DFT results

r2SCAN meta-GGA gives YScUO6 (P-31c) a unit cell volume (18 atoms) of 249.5 Å³.

DFT (PBEsol) predicts that SnO (tin monoxide) (F-43m) has a volume of the conventional unit cell (Z = 4) of 155.5 Å³.

PET-MAD-S 1.6 (machine-learned potential) predicts that TiPt3Si4 (Pm) has a unit-cell volume (8 atoms) of 121.7 Å³.

HSE03 predicts that CrCoPd6 (P4/mmm) (remark: not the ground state; doubtful) has a conventional cell volume (8 atoms) of 119.0 Å³ and a volume per atom of 14.88 Å³.

PET-OMat-S (machine-learned potential) gives In2PAs (R3m) a unit cell volume (hexagonal axes) of 336.4 Å³ and a number of atoms in the cell of 12.

BLYP predicts that MoPtCu (P-6m2) has a unit cell volume (3 atoms) of 45.04 Å³ and a volume per atom of 15.01 Å³.

MACE-MPA-0 (machine-learned potential) predicts that Ru3Cu2Ag (P3m1) has a unit cell volume of 84.29 Å³ and a number of formula units Z of 1.

DFT (PBE) predicts that W2Co3Si (P63/mmc) has a cell volume V (Z = 2) of 145.2 Å³.

PET-OMat-S (machine-learned potential) gives GaBNAs (P3m1) a cell volume (4 atoms) of 52.70 Å³.

DFT (PBE) predicts that MgP2Cr2O10 (P1) has a volume of the conventional unit cell (Z = 1) of 169.5 Å³.

r2SCAN+rVV10 predicts that KNbTe2 (P-6m2) has a unit cell volume of 111.4 Å³, a number of atoms in the cell of 4 and a volume per atom of 27.84 Å³.

r2SCANh predicts that delafossite LaCuO2 has a cell volume (hexagonal axes) of 216.5 Å³ and a number of atoms in the cell of 12.

PET-MAD-S 1.6 (machine-learned potential) predicts that Ga2AlSb3 (P3m1) has a unit cell volume of 174.7 Å³ and a number of atoms in the cell of 6.

r2SCAN meta-GGA gives 211 MAX phase Nb2AlC a unit-cell volume of 116.1 Å³ and a number of atoms in the cell of 8.

r2SCAN meta-GGA predicts that Ba2NbN3 (Cmc21) has a unit-cell volume of 506.4 Å³, a number of atoms in the cell of 24 and a volume per atom of 21.10 Å³.

PET-MAD-S 1.6 (machine-learned potential) gives A15 Nb3Rh a unit-cell volume (Z = 2) of 135.9 Å³.